Calculated properties

- V2W [C2/m, monoclinic]: HSE06 hybrid DFT unit cell volume 84.05 Å³, number of atoms in the cell 6
- Fe3Al5 [P4/mmm]: MEAM (force field) volume of the unit cell (Z = 1) 107.6 Å³
- Zr2SSeTe2 [Imm2]: DFT (PBEsol) cell volume V 335.4 Å³, number of formula units Z 2, volume per atom 27.95 Å³
- InSn [Pmmm, orthorhombic]: r2SCAN meta-GGA conventional cell volume (Z = 1) 54.34 Å³
- SrZrAg2 [P4/mmm, tetragonal]: r2SCAN+SOC unit cell volume (4 atoms) 96.66 Å³
- Mg3ZrFe8 [R3m, rhombohedral]: r2SCAN meta-GGA unit cell volume (hexagonal axes, Z = 3) 520.9 Å³
- MgHg5S6 [P3m1]: BLYP+D3 volume of the unit cell (Z = 1) 309.6 Å³
- Li2InSn [Fm-3m]: DFT (PBEsol) volume of the unit cell (Z = 4) 304.6 Å³
- CdGa9Sb9Se [R3m, rhombohedral]: HSE06+D3 cell volume (hexagonal axes, Z = 3) 1659 Å³
- ordered Sn0.25Ge0.375Si0.375 [Cm, monoclinic]: r2SCAN meta-GGA cell volume V (16 atoms) 391.3 Å³, volume per atom 24.45 Å³
- Ba2SrO3 [P-3m1, trigonal]: DFT (PBEsol) unit cell volume 116.0 Å³, number of atoms in the cell 6
- K2ZrBr5I [I4mm, tetragonal]: HSE06 hybrid DFT cell volume V (Z = 2) 680.1 Å³
- NaRbK2OI2 [I4mm, tetragonal]: DFT (PBEsol) cell volume 468.7 Å³, number of formula units Z 2
- Ag2ZnSn [Cmmm, orthorhombic]: DFT (PBEsol) volume of the conventional unit cell (Z = 2) 145.4 Å³
- Au2PdSn [R3m, rhombohedral]: PET-OMAD-S (machine-learned potential) unit-cell volume (hexagonal axes) 233.6 Å³, number of formula units Z 3
- NbC [P63/mmc]: DFT-LDA conventional cell volume (Z = 2) 51.24 Å³
- PbZrP2O8 [P-3m1, trigonal]: SevenNet-0 (machine-learned potential) cell volume (Z = 1) 177.3 Å³, volume per atom 14.77 Å³
- Fe12GaN4 [Im-3]: r2SCAN meta-GGA volume of the conventional unit cell 371.3 Å³, number of formula units Z 2
- TaNiGa [P-62m]: PET-OMat-S (machine-learned potential) conventional cell volume 129.9 Å³, number of formula units Z 3, volume per atom 14.43 Å³
- In2Al3As5 [R3m, rhombohedral]: PET-OMat-S (machine-learned potential) volume of the conventional unit cell (hexagonal axes) 775.3 Å³, number of formula units Z 3
- Sc5Ti3As8 [Cm]: PET-MAD-S 1.6 (machine-learned potential) volume of the conventional unit cell (32 atoms) 625.1 Å³
- KAlSe2 [I-42d]: vdW-DF3-opt1 volume of the unit cell (16 atoms) 443.3 Å³, volume per atom 27.71 Å³
- PbB2Se4 [I422, tetragonal]: HSE06 hybrid DFT unit cell volume (Z = 2) 312.2 Å³, volume per atom 22.30 Å³
- FeAg5PdCu2 [Fmm2, orthorhombic]: MACE-MPA-0 (machine-learned potential) conventional cell volume 570.7 Å³, number of atoms in the cell 36, volume per atom 15.85 Å³